{"compound": "Y₂In", "space_group": "#194", "method": "GGA-PBEsol", "cell volume V [Å³]": 163.3, "number of atoms in the cell": 6}
{"compound": "HfNb4C5", "space_group": "R-3m", "method": "SevenNet-l3i5 (machine-learned potential)", "conventional cell volume (hexagonal axes) [Å³]": 349.1, "number of formula units Z": 3}
{"compound": "Co₅AlSi₄", "space_group": "#123", "method": "GGA-PBEsol", "cell volume V (10 atoms) [Å³]": 106.1}
{"compound": "Ru₂CuNiAl₄", "space_group": "#99", "method": "HISS+SOC", "conventional cell volume (8 atoms) [Å³]": 102.0}
{"compound": "HgBeS2", "space_group": "P3m1", "method": "GGA-PBEsol", "unit cell volume [Å³]": 76.81, "number of atoms in the cell": 4}
{"compound": "Cs₂SeOF₄", "space_group": "#63", "method": "r²SCAN", "cell volume (32 atoms) [Å³]": 669.4}
{"compound": "Ca₃Ni₆Pd₂Pt", "space_group": "#166", "method": "r²SCAN", "unit-cell volume (hexagonal axes, 36 atoms) [Å³]": 558.7}
{"compound": "Ti2TaAl9", "space_group": "C2/m", "method": "EAM (force field)", "unit-cell volume [Å³]": 402.5, "number of atoms in the cell": 24, "volume per atom [Å³]": 16.77}
{"compound": "K₂PdSb₂", "space_group": "#63", "method": "r²SCAN", "unit cell volume (20 atoms) [Å³]": 628.0}
{"compound": "TaGa₃", "space_group": "#221", "method": "rSCAN", "cell volume V (4 atoms) [Å³]": 63.23}
{"compound": "Sc3Pt2Al", "space_group": "Immm", "method": "HSE", "conventional cell volume [Å³]": 227.6, "number of formula units Z": 2, "volume per atom [Å³]": 18.96}
{"compound": "Ti₅NbC₃", "space_group": "#12", "method": "GGA-PBEsol", "unit cell volume (Z = 4) [Å³]": 469.8}
{"compound": "MgZn₂SSe₂", "space_group": "#36", "method": "vdW-DF2", "unit-cell volume (Z = 4) [Å³]": 608.7}
{"compound": "Pt₅In", "space_group": "#189", "method": "r2SCAN-L", "unit cell volume [Å³]": 98.32, "number of formula units Z": 1}
{"compound": "Rb3Ta2As4O12I", "space_group": "P21/c", "method": "r²SCAN", "cell volume (44 atoms) [Å³]": 865.5, "volume per atom [Å³]": 19.67}
{"compound": "aluminum oxyfluoride", "space_group": "#123", "method": "r²SCAN", "unit cell volume [Å³]": 26.34, "number of formula units Z": 1}